Computed values

r2SCAN+U run on ZnFe3O(PO4)3 (P21/m) finished: hull distance = 40 meV per atom, calculated density = 3.83 g/cm³
r2SCAN run on SmN (Fm-3m) finished: calculated density = 8.42 g/cm³, decomposition energy ΔE_d (compound minus competing phases) = -288 meV per atom [measured: density = 8.5 g/cm³ (cubic, theoretical (fully dense) density)]
r2SCAN+rVV10 run on a-(SiO₂)₀.₇₄₂(Al₂O₃)₀.₀₇₉(TiO₂)₀.₁₃₅(B₂O₃)₀.₀₄₅ (remark: a learned potential made the glass) finished: Cahill minimum lattice thermal conductivity at 300 K = 1.1 W/mK, high-temperature minimum thermal conductivity (Cahill model) = 1.2 W/mK, longitudinal sound velocity = 5.69 km/s, transverse elastic wave velocity = 3.39 km/s
r2SCAN run on cubic HfFe₄Sn (F4̄3m, No. 216) finished: density of states at the Fermi energy including spin-orbit interaction = 1.13 per eV per atom